r²SCAN run on Hf₂ZrMo (#123) finished: convex hull distance ΔE_hull = 99 meV/atom, cohesive energy (E_coh) = 5.99 eV per atom, Fermi-level density of states = 1.49 per eV per atom, bare linear specific-heat coefficient γ_b = 14.04 mJ/(mol K²), mass per unit volume = 10.98 g/cc, DFT+SOC formation energy = 0.021 eV per atom
r²SCAN run on RbLiAmO₃ (#63) finished: convex hull distance ΔE_hull = 0.0 meV/atom, cohesive energy (E_coh) = 4.61 eV per atom, Fermi-level density of states = 0.27 per eV per atom, bare linear specific-heat coefficient γ_b = 3.78 mJ/(mol K²), mass per unit volume = 6.65 g/cc, DFT+SOC formation energy = -2.488 eV per atom
PBEsol+DMFT run on ScZrRuIr (#216) finished: Sommerfeld parameter γ = 2.984 mJ/(mol K²)
a learned potential, harmonic, on a structure that the potential relaxed and DFT didn't run on KNa₃CaFe₃P₄O₁₆ (#6) finished: upper edge divided by lower edge of the lowest-frequency gap in the phonon spectrum computed with a machine-learning force field (1 without a gap) = 1.09, zero-point energy from a machine-learned potential = 81.0 meV/atom, vibrational entropy at 298 K by a learned potential = 526 J/(mol K)
r²SCAN run on AgZnMn₄Se₈ (#216) finished: convex hull distance ΔE_hull = 16 meV/atom, cohesive energy (E_coh) = 3.36 eV per atom, Fermi-level density of states = 0.31 per eV per atom, bare linear specific-heat coefficient γ_b = 10.1 mJ/(mol K²), mass per unit volume = 5.55 g/cc
r²SCAN run on Ba2ZnB6O12 (P-1) finished: vibrational contribution to the entropy at 50 K = 38 J/(mol K), vibrational contribution to the entropy at 100 K = 116 J/(mol K), vibrational contribution to the entropy at 200 K = 254 J/(mol K), vibrational contribution to the entropy at 298 K = 365 J/(mol K), vibrational contribution to the entropy at 600 K = 626 J/(mol K), vibrational contribution to the entropy at 1000 K = 859 J/(mol K)
r²SCAN run on Mn₅Ru₆Ga (#65) finished: convex hull distance ΔE_hull = 12 meV/atom, cohesive energy (E_coh) = 4.91 eV per atom, Fermi-level density of states = 0.51 per eV per atom, bare linear specific-heat coefficient γ_b = 14.5 mJ/(mol K²), mass per unit volume = 9.82 g/cc
r²SCAN run on Pb₃Mg₃(TeO₆)(PO₄)₂ (#150) finished: isochoric molar heat capacity at 50 K = 113 J/(mol K), isochoric molar heat capacity at 100 K = 205 J/(mol K), isochoric molar heat capacity at 200 K = 331 J/(mol K), isochoric molar heat capacity at 298 K = 412 J/(mol K), isochoric molar heat capacity at 600 K = 515 J/(mol K), isochoric molar heat capacity at 1000 K = 550 J/(mol K)
r²SCAN run on Y₉In₃N₂ (#164) finished: vibrational contribution to the entropy at 50 K = 63 J/(mol K), vibrational contribution to the entropy at 100 K = 195 J/(mol K), vibrational contribution to the entropy at 200 K = 386 J/(mol K), vibrational contribution to the entropy at 298 K = 514 J/(mol K), vibrational contribution to the entropy at 600 K = 750 J/(mol K), vibrational contribution to the entropy at 1000 K = 927 J/(mol K)
r2SCAN+rVV10 run on SiSe2 (P21/c) finished: vibrational contribution to the entropy at 50 K = 15.9 J/(mol K), vibrational contribution to the entropy at 100 K = 38.4 J/(mol K), vibrational contribution to the entropy at 200 K = 73.2 J/(mol K), vibrational contribution to the entropy at 298 K = 98.1 J/(mol K), vibrational contribution to the entropy at 600 K = 147.0 J/(mol K), vibrational contribution to the entropy at 1000 K = 184.2 J/(mol K) [measured: SiSe2 (phase not stated): standard entropy 94.2 J/(mol K) (298 K)]
PBEsol+DMFT run on Zr2TiGa2 (P4/mbm), (100) surface, 10.5 Å film finished: Sommerfeld parameter γ = 25.165 mJ/(mol K²)
r2SCAN+rVV10 run on CrV₂Se₂S₄ (#7) finished: vibrational contribution to the entropy at 50 K = 14.4 J/(mol K), vibrational contribution to the entropy at 100 K = 57.6 J/(mol K), vibrational contribution to the entropy at 200 K = 153.0 J/(mol K), vibrational contribution to the entropy at 298 K = 227.7 J/(mol K), vibrational contribution to the entropy at 600 K = 374.4 J/(mol K), vibrational contribution to the entropy at 1000 K = 486.9 J/(mol K)
r²SCAN run on LaIr2Zn2 (P4/mmm) finished: convex hull distance ΔE_hull = 40 meV/atom, cohesive energy (E_coh) = 4.80 eV per atom, Fermi-level density of states = 0.46 per eV per atom, bare linear specific-heat coefficient γ_b = 5.45 mJ/(mol K²), mass per unit volume = 11.48 g/cc, DFT+SOC formation energy = -0.565 eV per atom
r²SCAN run on La₂RuAgC (#123) finished: convex hull distance ΔE_hull = 9 meV/atom, cohesive energy (E_coh) = 5.24 eV per atom, Fermi-level density of states = 0.48 per eV per atom, bare linear specific-heat coefficient γ_b = 5.65 mJ/(mol K²), mass per unit volume = 7.40 g/cc
r²SCAN run on TbMo₆S₈ (#148) finished: convex hull distance ΔE_hull = 0.0 meV/atom, Fermi-level density of states = 0.38 per eV per atom, bare linear specific-heat coefficient γ_b = 13.2 mJ/(mol K²), mass per unit volume = 6.03 g/cc
r2SCAN+rVV10 run on non-crystalline Si₂₄Al₁₄.₁O₄₇N₁₄.₈ (remark: a learned potential made the glass) finished: vibrational entropy at 300 K = 1.53 k_B per atom, zero-point energy (ZPE) = 102 meV/atom
r²SCAN run on ZnGa₁₂Al₆ (#148) finished: convex hull distance ΔE_hull = 95 meV/atom, cohesive energy (E_coh) = 2.91 eV per atom, Fermi-level density of states = 0.39 per eV per atom, bare linear specific-heat coefficient γ_b = 17.3 mJ/(mol K²), mass per unit volume = 5.03 g/cc
PBEsol+DMFT run on ZrPdAuTl (#216) finished: Sommerfeld parameter γ = 3.564 mJ/(mol K²)
r²SCAN run on AgCuF6 (P312) finished: vibrational contribution to the entropy at 50 K = 11.2 J/(mol K), vibrational contribution to the entropy at 100 K = 45.6 J/(mol K), vibrational contribution to the entropy at 200 K = 120.8 J/(mol K), vibrational contribution to the entropy at 298 K = 182.4 J/(mol K), vibrational contribution to the entropy at 600 K = 308.8 J/(mol K), vibrational contribution to the entropy at 1000 K = 408.0 J/(mol K)
r²SCAN run on Ba₃Pt₃Zn₈ (#71) finished: convex hull distance ΔE_hull = 67 meV/atom, cohesive energy (E_coh) = 2.97 eV per atom, Fermi-level density of states = 0.51 per eV per atom, bare linear specific-heat coefficient γ_b = 16.7 mJ/(mol K²), mass per unit volume = 7.96 g/cc, DFT+SOC formation energy = -0.455 eV per atom
r²SCAN run on OsGe₂ (#12) finished: convex hull distance ΔE_hull = 0.0 meV/atom, cohesive energy (E_coh) = 5.35 eV per atom, Fermi-level density of states = 0.09 per eV per atom, bare linear specific-heat coefficient γ_b = 0.63 mJ/(mol K²), mass per unit volume = 11.83 g/cc, DFT+SOC formation energy = -0.040 eV per atom [measured: density 11.9 g/cm³ (monoclinic, X-ray density)]
r²SCAN run on HfNbMo4 (F-43m) finished: convex hull distance ΔE_hull = 83 meV/atom, cohesive energy (E_coh) = 5.94 eV per atom, Fermi-level density of states = 0.56 per eV per atom, bare linear specific-heat coefficient γ_b = 7.92 mJ/(mol K²), mass per unit volume = 10.35 g/cc, DFT+SOC formation energy = -0.058 eV per atom
r²SCAN run on MgAu₅Bi (#123) finished: convex hull distance ΔE_hull = 60 meV/atom, cohesive energy (E_coh) = 3.20 eV per atom, Fermi-level density of states = 0.30 per eV per atom, bare linear specific-heat coefficient γ_b = 4.97 mJ/(mol K²), mass per unit volume = 14.23 g/cc, DFT+SOC formation energy = -0.169 eV per atom
r²SCAN run on La₂MgGeN (#123) finished: convex hull distance ΔE_hull = 99 meV/atom, cohesive energy (E_coh) = 4.59 eV per atom, Fermi-level density of states = 0.49 per eV per atom, bare linear specific-heat coefficient γ_b = 5.80 mJ/(mol K²), mass per unit volume = 5.77 g/cc
r²SCAN run on VCr5 (Cmmm) finished: convex hull distance ΔE_hull = 14 meV/atom, cohesive energy (E_coh) = 3.67 eV per atom, Fermi-level density of states = 0.46 per eV per atom, bare linear specific-heat coefficient γ_b = 6.48 mJ/(mol K²), mass per unit volume = 6.65 g/cc
a learned potential, harmonic, on a structure that the potential relaxed and DFT didn't run on GdBO₃ (#62) finished: upper edge divided by lower edge of the lowest-frequency gap in the phonon spectrum computed with a machine-learning force field (1 without a gap) = 1.49, zero-point energy from a machine-learned potential = 93.8 meV/atom, vibrational entropy at 298 K by a learned potential = 89.0 J/(mol K)
r²SCAN run on Sr₈RhAu₂In (#10) finished: convex hull distance ΔE_hull = 84 meV/atom, cohesive energy (E_coh) = 2.81 eV per atom, Fermi-level density of states = 0.68 per eV per atom, bare linear specific-heat coefficient γ_b = 19.2 mJ/(mol K²), mass per unit volume = 4.29 g/cc, DFT+SOC formation energy = -0.387 eV per atom
r²SCAN run on Ba2SrO3 (P-3m1) finished: 298.15 K entropy = 198.84 J/(mol K)
PBEsol+DMFT run on PdCuO₂ (#12) finished: Sommerfeld parameter γ = 2.140 mJ/(mol K²)
r²SCAN run on RuRh₆Ga (#123) finished: convex hull distance ΔE_hull = 9 meV/atom, cohesive energy (E_coh) = 5.40 eV per atom, Fermi-level density of states = 0.72 per eV per atom, bare linear specific-heat coefficient γ_b = 13.52 mJ/(mol K²), mass per unit volume = 11.93 g/cc
r²SCAN run on La₄Ir₃Cu (#25) finished: convex hull distance ΔE_hull = 23 meV/atom, cohesive energy (E_coh) = 5.77 eV per atom, Fermi-level density of states = 0.58 per eV per atom, bare linear specific-heat coefficient γ_b = 11.04 mJ/(mol K²), mass per unit volume = 10.25 g/cc, DFT+SOC formation energy = -0.622 eV per atom
PBEsol+DMFT run on FeB (P-6m2), +1.5% uniaxial strain along [1-100], other dimensions held finished: Sommerfeld parameter γ = 2.786 mJ/(mol K²) [measured: unstrained FeB (Pnma): Sommerfeld coefficient 10.33 mJ/(mol K²)]